Simulation summary

| Formula | Space group | Case | Theory | Remark | Result |
|---|---|---|---|---|---|
| BeSiSb2 | I-42d | - | r2SCAN+rVV10 | - | ΔEf 0.0 eV per atom |
| TaNb2Ru | F-43m | - | r2SCAN | - | dNN(Nb–Nb) 2.78 angstrom; Nb–Ru nearest-neighbor distance 2.78 angstrom; Ta–Nb nearest-neighbor distance 2.78 angstrom |
| Cu2SbF8 | C2/m | - | r2SCAN+U | - | average QTAIM charge of Cu 1.17 e; average QTAIM charge of Sb 3.39 e; average QTAIM charge of F -0.72 e |
| CaGa4Se7 | Pmn21 | - | r2SCAN+rVV10 | - | elastic stiffness constant C11 49.1 GPa; elastic stiffness constant C12 15.8 GPa; elastic stiffness constant C13 7.8 GPa; elastic stiffness constant C22 58.9 GPa; elastic stiffness constant C23 2.5 GPa; elastic stiffness constant C33 54.2 GPa |
| SnGe3 | P3m1 | -1% uniaxial strain parallel to [11-20] | r2SCAN | - | lattice parameter along the a axis 4.160 angstrom; c-axis lattice parameter 6.889 angstrom; density 5.449 g/cc; avg. NN distance rNN 2.509 angstrom; minimum distance from Sn to its nearest neighbors 2.586 angstrom; longest Sn–neighbour distance in the first coordination sphere 2.659 angstrom |
| BaPdIrSi2 | I-4m2 | - | r2SCAN | - | ΔEf -0.8 eV per atom |
| Ba2GeTe2Se2 | P21/m | - | HSE06+SOC | - | 900 K thermoelectric power (TEP) without doping -71 μV/K |
| TiPdAg2 | P4mm | - | r2SCAN | - | magnitude of the Pd quadrupole coupling constant 11.0 MHz; highest-frequency Pd NQR line 3.31 MHz |
| MnFeSi | P-62m | - | r2SCAN | - | site-projected magnetic moment of Mn 3.16 μ_B; site-projected magnetic moment of Fe 2.02 μ_B |
| CdHg2S2Se | Cmc21 | at 4.5 GPa | HSE06 | - | volume per atom 25 Å³/atom |
| Cu alloyed with Ni (T = 700 K) | - | - | r2SCAN | - | free energy of grain boundary segregation -0.050 eV; minimum segregation energy -0.027 eV; solute misfit volume -1.34 Å3 |
| VSe4I | C2/c | - | r2SCAN+rVV10 | - | spontaneous magnetization 0.009 T; spin polarization ratio at the Fermi level 68 % |
| KPaV2O8 | P-3m1 | - | r2SCAN | - | energy above the convex hull 0.0 meV atom⁻¹; cohesive energy per atom 6.20 eV per atom; density 3.83 g/cc; spin-orbit-corrected formation energy per atom -2.932 eV per atom |
| Sr3Ga2S6 | C2/c | - | r2SCAN | - | conduction-band density-of-states effective mass 1.0 m0; CB effective density of states at 300 K 2.6e+19 per cm³; spacing of the two lowest CBs 0.19 eV; effective hole mass 1.5 m0; valence-band density-of-states effective mass 1.6 m0; effective density of states at the valence band edge at 300 K 4.8e+19 per cm³ |
| Cu0.625Ag0.375AlTe2 | I-42d | random alloy | r2SCAN+rVV10 | - | ΔEf -0.4 eV per atom |
| Ni2PtIn | I4/mmm | - | r2SCAN | - | occupation n_3d per Ni atom 8.9; occupied Ni 3d band centre relative to EF -1.40 eV; occupation n_5d per Pt atom 9.1; occupied Pt 5d band centre relative to EF -3.36 eV; occupation n_5s per In atom 1.2; occupied In 5s band centre relative to EF -6.81 eV |
| YCuGa | Pnma | - | r2SCAN | - | electronic density of states at the Fermi level N(EF) 0.51 per eV per atom |
| stannite-type Cu2CdGeTe4 | - | Pr substituting for Cd (PrCd), in the growth limit that most favours this defect | r2SCAN+rVV10 with HSE06 band edges | - | energy of formation for net charge +1 with the electron chemical potential at the VBM 1.29 eV; energy of formation for net charge 0 with the electron chemical potential at the VBM 1.96 eV; energy of formation for net charge -1 with the electron chemical potential at the VBM 3.02 eV |
| beta-HfNBr | - | for T = 600 K | r2SCAN+rVV10 | - | cubic anharmonic force as a percentage of the harmonic force at classical thermal displacements 18; percentage contribution of four-phonon processes to the scattering of heat-carrying phonons 14; percentage contribution of tunneling to thermal conductivity 2 |
| amorphous As38Se37Te25 | - | - | r2SCAN+rVV10 | a learned potential made the glass; this method failed its lab check; its conductivities tend to be low | AF thermal conductivity at 100 K 0.129 W/m-K; AF thermal conductivity at 150 K 0.135 W/m-K; AF thermal conductivity at 200 K 0.137 W/m-K; AF thermal conductivity at 250 K 0.139 W/m-K; AF thermal conductivity at 400 K 0.140 W/m-K; AF thermal conductivity at 500 K 0.140 W/m-K |
| rosiaite-type CaSb2O6 | - | Li substituting for Ca (LiCa), in the growth limit that most favours this defect | r2SCAN with HSE06 band edges | - | midgap formation energy 1.60 eV |
| a-Al0.47Mg0.21Ca0.2Si0.12OxNy (N/(N+O) = 0.15) | - | - | r2SCAN+rVV10 | a learned potential made the glass | density 2.900 g/cc; Young's modulus (Y) 113.800 GPa; mean coordination of the cations 4.578; bond length averaged over all bonds 1.991 angstrom; formation energy E_f -2.853 eV per atom |
| La4As2O4S5 | P1 | - | r2SCAN | - | conduction-band density-of-states effective mass 4.6 m0; CB effective density of states at 300 K 2.5e+20 per cm³; spacing of the two lowest CBs 0.17 eV; effective hole mass 3.5 m0; valence-band density-of-states effective mass 5.7 m0; effective density of states at the valence band edge at 300 K 3.4e+20 per cm³ |
| Co5Ni4Ir | P1 | - | r2SCAN | - | site-projected magnetic moment of Ir 0.71 μ_B |